Formula & Symmetry & Theory & Remark & Result \\
\hline
cubic Zr4Pd7Ga6 & No. 229 & r2SCAN meta-GGA & metallic, and in good metals electrons carry most of the heat & bulk/shear modulus ratio 2.13; speed of longitudinal sound waves 5.22 km s⁻¹; shear-wave speed cs 2.80 km s⁻¹; Debye-averaged speed of sound 3.13 km s⁻¹; θD 365 K; minimum lattice thermal conductivity 0.92 W/m-K \\
orthorhombic Sc3PtGaAl2Ge2 & No. 38 & r2SCAN meta-GGA & - & shear modulus of elasticity 66.0 GPa; modulus of elasticity 165 GPa; Poisson coefficient 0.25; theoretical density 6.33 g/cm^3; bulk modulus 111 GPa; universal elastic anisotropy (AU) 0.42 \\
Li4CuNI2 & Immm & DFT-LDA & - & mean atomic volume 18.7 Å3/atom \\
monoclinic CsK2Mn(PO4)2 & No. 12 & r2SCAN+U & - & 5p-projected electron count per Cs site in the occupied bands 5.9; occupied Cs 5p band center relative to the valence band maximum -6.30 eV; 3p-projected electron count per K site in the occupied bands 6.0; occupied K 3p band center relative to the valence band maximum -11.65 eV; 3d-projected electron count per Mn site in the occupied bands 4.9; occupied Mn 3d band center relative to the valence band maximum -3.20 eV \\